{"compound": "a-Si0.86Sr0.08Al0.06Ox", "method": "r2SCAN+rVV10", "remark": "a learned potential made the glass; the cells have voids", "phonon entropy at room temperature [k_B per atom]": 1.79, "vibrational zero-point energy [meV per atom]": 101}
{"compound": "amorphous Si65Sr20B15 oxynitride with 47% N", "method": "r2SCAN+rVV10", "remark": "a learned potential made the glass", "phonon entropy at room temperature [k_B per atom]": 1.76, "vibrational zero-point energy [meV per atom]": 102}
{"compound": "a-Te0.44Sb0.29Ge0.2Se0.07", "method": "r2SCAN+rVV10", "remark": "a learned potential made the glass", "phonon entropy at room temperature [k_B per atom]": 5.75, "vibrational zero-point energy [meV per atom]": 19.1}
{"compound": "amorphous Fe76B14Zr10", "method": "r2SCAN meta-GGA", "remark": "a learned potential made the glass", "phonon entropy at room temperature [k_B per atom]": 3.27, "vibrational zero-point energy [meV per atom]": 43.5}